Compound & Symmetry & Case & Theory & Néel temperature in the mean-field approximation (linear response) [K] \\
\hline
La2GaMoO6 & P21/c & transition: Néel & r2SCAN linear response, mean field & 686 \\
LiCd2FeTe4 & Pm & - & r2SCAN linear response, mean field & 477 \\
KLaCuO2(CO3) & P4bm & - & r2SCAN linear response, mean field & 324 \\
RbNiFeF6 & Pmmm & - & r2SCAN linear response, mean field & 450 \\
CaCoN & P4/mmm & transition: Néel & r2SCAN linear response, mean field & 1349 \\
LiFeSe2 & I-42d & - & r2SCAN linear response, mean field & 1283 \\
RbFeZnP2 & Cccm & - & r2SCAN linear response, mean field & 2107 \\
T-La2CuO4 & I4/mmm & - & r2SCAN linear response, mean field & 475 \\